DFT results

| crystal | space group | functional | E_f [eV/atom] |
|---|---|---|---|
| Bi4Sb3Te | Pm | r2SCAN+rVV10 | 0.0 |
| YMn2GeC | Cmcm | r2SCAN | -0.5 |
| HfTa2CrC4 | C2/m | PBEsol | -0.5 |
| ScAl2N3 | Cmc2_1 | r2SCAN | -1.7 |